{"formula": "HfBe5", "sg": "P6/mmm", "xc": "DFT-r2SCAN", "remark": "metallic, and in good metals electrons carry most of the heat", "electronic thermal conductivity from the Wiedemann–Franz law at 300 K [W/(m K)]": 27, "K/μ": 1.08, "longitudinal wave velocity [km s⁻¹]": 7.00, "shear sound velocity [km s⁻¹]": 4.50, "average elastic wave velocity v_m [km s⁻¹]": 4.95, "T_Debye [K]": 681, "minimum lattice thermal conductivity [W/(m K)]": 1.9}
{"formula": "Zr6C5N", "sg": "C2/m", "xc": "DFT-r2SCAN", "remark": "metallic, and in good metals electrons carry most of the heat", "electronic thermal conductivity from the Wiedemann–Franz law at 300 K [W/(m K)]": 45, "K/μ": 1.30, "longitudinal wave velocity [km s⁻¹]": 8.50, "shear sound velocity [km s⁻¹]": 5.24, "average elastic wave velocity v_m [km s⁻¹]": 5.78, "T_Debye [K]": 733, "minimum lattice thermal conductivity [W/(m K)]": 1.9}